r2SCAN+rVV10 gives R-3m HgIn(01-12) with an Im-3m K(110) overlayer an ideal work of separation (W_sep) of 0.846 J/m2, a shortest distance across the interface of 3.35 Å and a contact potential difference Φ(K) − Φ(HgIn) of -1.68 eV. r2SCAN+rVV10 gives Cmc21 Mg2PN3(100) with a P4/mbm Hf3Ge2(100) overlayer (remark: this method failed a lab check: work of separation) an ideal work of separation (W_sep) of 2.18 J/m2. r2SCAN+rVV10 predicts that Pna21 MgGeN2(100) with a P42/nmc ZrO2(101) overlayer, fit 2 has an ideal work of separation (W_sep) of 1.81 J/m2, a shortest distance across the interface of 1.80 Å and an interface dipole potential of -0.0895 eV. r2SCAN+rVV10 predicts that Fm-3m MgS(100) on I4/mmm BaO2(001) has an ideal work of separation (W_sep) of 1.02 J/m2, a shortest distance across the interface of 2.19 Å and an interface dipole potential of 1.58 eV. r2SCAN+rVV10 predicts that Cu(111)/Ta-terminated aluminium diboride-type TaB2(0001) has a separation work of 4.46 J/m2, a W_adh (upper limit 2 × metal surface energy) of 3.71 J/m2, a θc of 0 ° and a film–substrate separation of 2.12 Å. r2SCAN+rVV10 gives Pm-3m KTaO3(110) on Pnma LaCrO3(100) an ideal work of separation (W_sep) of 3.32 J/m2, a shortest distance across the interface of 1.96 Å and an interface dipole potential of -1.08 eV. r2SCAN+rVV10 gives I4/mmm Ca4Bi2O(001) on P43212 ZnP2(001) an ideal work of separation (W_sep) of 0.57 J/m2, a shortest distance across the interface of 2.85 Å and an interface dipole potential of -0.31 eV. r2SCAN+rVV10 predicts that Fm-3m BaF2(110) with an I41/amd ZrSiO4(100) overlayer has an ideal work of separation (W_sep) of 1.01 J/m2, a shortest distance across the interface of 2.07 Å and an interface dipole potential of 2.28 eV. r2SCAN+rVV10 gives Fm-3m Mg2Sn(111) with a Pm-3n Nb3Pt(111) overlayer (remark: this method failed a lab check: work of separation) an ideal work of separation (W_sep) of 2.28 J/m2. r2SCAN+rVV10 gives F-43m GaSb(100) on P4/nmm BiOF(001) an ideal work of separation (W_sep) of 0.438 J/m2, a shortest distance across the interface of 2.06 Å and an interface dipole potential of 0.942 eV. r2SCAN+rVV10 gives P4/nmm SmSF(001) on Pm-3m CsPbCl3(100) an ideal work of separation (W_sep) of 0.653 J/m2, a shortest distance across the interface of 2.66 Å and an interface dipole potential of 1.61 eV. r2SCAN+rVV10 predicts that Ni(111) on RuO2(101) (rutile structure) has a separation work of 2.74 J/m2, a W_adh (upper limit 2 × metal surface energy) of 2.74 J/m2, a θc of 84 ° and a film–substrate separation of 1.39 Å.